{"formula": "Ta₃Ga₉Ca₈BaSi₆O₄₂", "sg": "C2", "xc": "r²SCANh", "total magnetic moment per formula unit [μB]": 0.00}
{"formula": "HfZrMnFeSi2", "sg": "Pmc21", "xc": "r2SCAN", "remark": "the magnetic order is undecided", "total spin moment [μB per formula unit]": 4.70}
{"formula": "AlNaTe₂", "sg": "Pna2₁", "xc": "r2SCAN", "net magnetic moment per formula unit [μB]": 0.00}
{"formula": "Cu₄Ho₂Ge₃Si", "sg": "P4mm", "xc": "r2SCAN", "remark": "4f moments left out", "total magnetic moment [μB per formula unit]": 0.00}
{"formula": "Fe₂ZnLiO₄", "sg": "I4̄m2", "xc": "r2SCAN", "total spin moment per formula unit [μB]": 0.00}
{"formula": "CrLa₆Ge₂Se₁₄", "sg": "P1", "xc": "r²SCAN+rVV10", "net moment per formula unit [μB]": 4.00}
{"formula": "Tl2VHCl6", "sg": "P21/c", "xc": "r²SCAN+U+rVV10", "magnetic moment [μB per formula unit]": 2.0}
{"formula": "Fe₂Ge₂O₇", "sg": "C2/m", "xc": "r2SCAN", "net magnetic moment per formula unit [μB]": 0.00}
{"formula": "GaPtLa", "sg": "Pnma", "xc": "r²SCAN+rVV10", "magnetic moment per formula unit [μB]": 0.00}
{"formula": "Sr15PbIn16O40", "sg": "P1", "xc": "r²SCANh", "total spin moment [μB/formula unit]": 0.00}
{"formula": "NbTi₂Sb₂", "sg": "Cmc2₁", "xc": "r2SCAN", "net magnetic moment [μB/formula unit]": 0.00}
{"formula": "NbEuNaKO₅", "sg": "P4/nmm", "xc": "r2SCAN", "remark": "the magnetic order is undecided", "magnetic moment [μB/formula unit]": 6.00}